Task: estimate the DFT-r2SCAN result for As2Sc3Te [P6_3/mmc].
Answer: phonon energy below which half of the resistivity at 77 K lies 19 meV

Task: estimate the MN15 result for LuTiTaO6 [P-31c].
Answer: calculated smallest direct gap 6.937 eV

Q: What does DFT-r2SCAN give for Ce4N5Y [I4/mmm]?
A: The magnetic moment is 0.00 μB/atom.

Q: What does r2SCAN+rVV10 give for Ag6S2Te [C2/m]?
A: The field gradient Vzz (Te) is 30.8 ×10²¹ V/m², the field gradient's asymmetry (Te) is 0.88, the field gradient Vzz (S) is 4.98 ×10²¹ V/m², the field gradient's asymmetry (S) is 0.82, the quadrupole coupling size (S) is 8.35 MHz and the highest NQR line (S) is 4.63 MHz.

Task: estimate the DFT-r2SCAN result for Mg5Rh6Sb [Immm].
Answer: states at the Fermi level per eV per atom of its element (Rh 4d) 0.41, states at the Fermi level per eV per atom of its element (Sb 5s) 0.025 and states at the Fermi level per eV per atom of its element (Sb 5p) 0.21

Q: What does DFT-r2SCAN give for GaSiZr2 [Amm2]?
A: The formation energy is -0.88 eV/atom.

Q: What does DFT-HSE06 give for BiI6Li3 [C2]?
A: The calculated band gap is 3.29 eV.

Task: estimate the rVV10 result for phenacite-type Li2MoO4.
Answer: longitudinal speed of sound 4.83 km/s, transverse speed of sound 2.36 km/s and Debye temperature 327 K